DFT results

* Ga2GeSiO7 (Cm, No. 8): MACE-MPA-0 (machine-learned potential) conventional cell volume (22 atoms) 250.2 Å³
* BiSb (R3m, No. 160): PW91 unit cell volume (hexagonal axes, Z = 3) 206.6 Å³
* Sr2CdSb2 (Cmc21): HSE06 unit cell volume 682.0 Å³, number of formula units Z 4
* AlInB8P6Sb4 (Pm): PBEsol unit-cell volume 321.6 Å³, number of atoms in the cell 20, volume per atom 16.08 Å³